First-principles data

compound & symmetry & functional & result \\
\hline
LiCaCrF6 & P-31c & r²SCAN+U & mean force-constant self-term for Li 57 N/m; mean force-constant self-term for Ca 141 N/m; mean force-constant self-term for Cr 481 N/m; mean force-constant self-term for F 125 N/m \\
SrLa$_{3}$V$_{4}$O$_{16}$ & P$\bar{4}$m2 & DFT (r2SCAN) & mean force-constant self-term for Sr 116 N/m; mean force-constant self-term for La 147 N/m; mean force-constant self-term for V 673 N/m; mean force-constant self-term for O 205 N/m \\